crystal, symmetry, theory, result
Cs2AgInI6 double perovskite, -, r2SCAN+D3(BJ)+SOC, unit cell volume 1654 Å³; number of formula units Z 4
Ba2SrY3Ag3In3, Imm2, PET-OMAD-S (machine-learned potential), unit cell volume 682.5 Å³; number of formula units Z 2
PdAgGa4, "Fddd, no. 70", r2SCAN, unit cell volume (Z = 8) 851.0 Å³
rhombohedral antimony, -, LDA, unit cell volume (hexagonal axes) 178.9 Å³; number of atoms in the cell 6
Si2CGe, "Fmm2, no. 42", MACE-MPA-0 (machine-learned potential), unit cell volume 259.8 Å³; number of atoms in the cell 16; volume per atom 16.24 Å³
AsPO5, "P212121, no. 19", r2SCAN, unit cell volume 315.3 Å³; number of formula units Z 4; volume per atom 11.26 Å³
W7Co, Im-3m, EAM (force field), unit cell volume 248.9 Å³; number of formula units Z 2; volume per atom 15.56 Å³
Ni2CuAl5, "Imm2, no. 44", HSE03, unit cell volume (16 atoms) 213.5 Å³; volume per atom 13.34 Å³